Task: estimate the PBEsol result for Y₆As₂P₃Te (No. 12).
Answer: ΘD (elastic) 375.8 K

Q: What does r²SCAN+rVV10 give for Zr₂AsS₂ (No. 166)?
A: The average Bader charge of Zr is 1.94 e, the average Bader charge of As is -1.66 e and the average Bader charge of S is -1.11 e.

Task: estimate the r2SCAN result for LaRhIr₂B (No. 123).
Answer: E_form -0.61 eV per atom

Q: What does r2SCAN give for a (001)-oriented surface of Co₂PS₃ (No. 4)?
A: The work function Φ is 5.02 eV.

Task: estimate the r²SCAN with HSE06 band edges result for Zn at an interstitial site (Znᵢ) in Dy₂O₃ (No. 206) (at the chemical potential limit most favorable to the defect).
Answer: energy of defect formation with the Fermi level at the gap centre 1.79 eV

Q: What does r²SCAN+rVV10 give for Cs₅TaS₄Br₂ (No. 38)?
A: The energy above the ground-state hull is 76 meV atom⁻¹, the atomization energy per atom is 3.94 eV per atom, the density ρ is 3.81 g/cm³ and the formation energy with SOC is -1.642 eV per atom.

Task: estimate the r²SCAN+rVV10 with HSE06 band edges result for a Se vacancy (VSe) in Cu₂CdGeTe₂Se₂ (No. 5) (at the chemical potential limit most favorable to the defect) (remark: further charges may be stable).
Answer: energy of defect formation with the Fermi level at the gap centre 1.53 eV

Task: estimate the r²SCAN+SOC result for holes in double perovskite NaBa₂ReO₆.
Answer: absolute Seebeck coefficient S(T = 300 K) at doping level N = 1e+18 cm⁻³ 776 μV/K, absolute Seebeck coefficient S(T = 300 K) at doping level N = 1e+19 cm⁻³ 578 μV/K, absolute Seebeck coefficient S(T = 300 K) at doping level N = 1e+20 cm⁻³ 381 μV/K and absolute Seebeck coefficient S(T = 300 K) at doping level N = 1e+21 cm⁻³ 190 μV/K

Task: estimate the r2SCAN result for RbBa₂GeO₄F (No. 140).
Answer: high-frequency dielectric constant ε∞ 3.14, lowest zone-center optical phonon frequency 48 cm^-1 and highest optical phonon frequency for q → 0 including the nonanalytic term 759 cm^-1

Q: What does r2SCAN give for Sr₂Ir₃PdGa₄ (No. 115)?
A: The electric field gradient Vzz at Sr is -1.59 ×10²¹ V/m², the asymmetry parameter of the electric field gradient at Sr is 0.48, the Sr quadrupolar coupling constant CQ (absolute value) is 11.7 MHz, the highest pure quadrupole resonance frequency of strontium is 1.91 MHz, the electric field gradient Vzz at Pd is 10.7 ×10²¹ V/m² and the asymmetry parameter of the electric field gradient at Pd is 0.00.

Q: What does r2SCAN give for In4NAs3 (P3m1)?
A: The length of lattice vector a is 4.127 Å, the lattice parameter c is 13.58 Å, the density ρ is 5.787 g/cm³, the average nearest-neighbor distance is 2.460 Å, the minimum first-shell distance around N is 2.163 Å and the largest N–ligand distance in the first coordination shell is 2.432 Å.

Task: estimate the rev-vdW-DF2 result for P (No. 205) (at 3 GPa) (remark: doubtful).
Answer: DOS within ~0.4 eV of EF 0.382 states/eV per atom

Q: What does r2SCAN give for Ca₂Rh₂As (No. 15)?
A: The plasma frequency ωp is 2.27 eV, the Fermi velocity vF (rms) is 4.64 ×10⁵ m/s, the ρ0λ product is 48.5 ×10⁻¹⁶ Ω m², the minimum plasma frequency is 1.41 eV, the ωp,max is 3.25 eV and the resistivity × MFP along the best axis is 27.3 ×10⁻¹⁶ Ω m².

Task: estimate the r2SCAN result for Ta₂CrMn₂Fe (No. 12) (remark: doubtful).
Answer: lowest q = 0 optical phonon frequency ν_opt (minus sign if imaginary) 140.2 cm^-1

Task: estimate the r2SCAN result for Zr4AlC2S (P-6m2).
Answer: electric field gradient Vzz at Al -5.39 ×10²¹ V/m², asymmetry parameter of the electric field gradient at Al 0.00, Al quadrupolar coupling constant CQ (absolute value) 19.1 MHz, highest pure quadrupole resonance frequency of aluminum 5.73 MHz, electric field gradient Vzz at C 0.31 ×10²¹ V/m² and asymmetry parameter of the electric field gradient at C 0.00

Task: estimate the r2SCAN result for RbCuF₅ (No. 123).
Answer: energy above the ground-state hull 21 meV atom⁻¹, atomization energy per atom 3.17 eV per atom and density ρ 3.53 g/cm³

Q: What does r2SCAN give for SrIn₂As₂O₇ (No. 155)?
A: The energy above the ground-state hull is 146 meV atom⁻¹, the atomization energy per atom is 4.46 eV per atom and the density ρ is 4.26 g/cm³.

Task: estimate the r2SCAN result for Y4PtAg3 (Im-3m).
Answer: volume per atom 22.9 Å³ per atom

Task: estimate the r2SCAN result for BaLa₂Ru (No. 160).
Answer: imaginary dielectric function ε2 (interband only) at 0.5 eV 48, imaginary dielectric function ε2 (interband only) at 0.75 eV 36, imaginary dielectric function ε2 (interband only) at 1 eV 26, imaginary dielectric function ε2 (interband only) at 1.25 eV 23, imaginary dielectric function ε2 (interband only) at 1.5 eV 20 and imaginary dielectric function ε2 (interband only) at 2 eV 19

Q: What does HSE06 give for Li4Dy3TmTe8 (R-3m) (remark: 4f levels left out)?
A: The calculated band gap with SOC is 1.25 eV.

Task: estimate the r2SCAN result for LaNi6Sn6 (Immm).
Answer: density of states at the Fermi energy including spin-orbit interaction 0.47 per eV per atom

Q: What does PET-MAD-S 1.6 (machine-learned potential) give for In₆AlAs₆Sb (No. 160) (at 2 GPa)?
A: The volume per atom is 27.5 Å³ per atom.

Task: estimate the HSE06 result for NiAg₂CuIn₂ (No. 156).
Answer: calculated band gap 0.00 eV

Task: estimate the r2SCAN result for δ-Sb₂Te (under uniaxial strain of +1.5% in the [112̄0] direction).
Answer: DOS within ~0.2 eV of EF 0.067 states/eV per atom